DFT results

crystal  space group  method  remark  result
orthorhombic Ti3Ru  Immm  hybrid DFT (HSE06)  -  unit-cell volume (8 atoms) 124.8 Å³
cubic Ti4Rh4AsP3  P-43m  TPSS  -  cell volume 191.7 Å³; number of formula units Z 1; volume per atom 15.98 Å³
monoclinic Pd2TeS3  Pc  PET-MAD-S 1.6 (machine-learned potential)  doubtful: it relaxed to a cell whose proportions differ from the given one's by over 8%  unit cell volume 264.0 Å³; number of formula units Z 2; volume per atom 22.00 Å³
orthorhombic ThWB4  Cmmm  DFT-PBEsol  -  volume of the conventional unit cell 267.2 Å³; number of formula units Z 4
TiZrN2  P4/mmm  DFT (r2SCAN)  -  volume of the unit cell 43.81 Å³; number of formula units Z 1
orthorhombic LiGd4CuO8  Cmmm  DFT (r2SCAN)  -  volume of the conventional unit cell (28 atoms) 354.8 Å³
trigonal Li3YAs2  P-3m1  r²SCAN+SOC  -  unit-cell volume 104.7 Å³; number of formula units Z 1; volume per atom 17.45 Å³
cubic Cu3Ge  Pm-3m  PET-OMAD-S (machine-learned potential)  -  conventional cell volume 48.91 Å³; number of formula units Z 1; volume per atom 12.23 Å³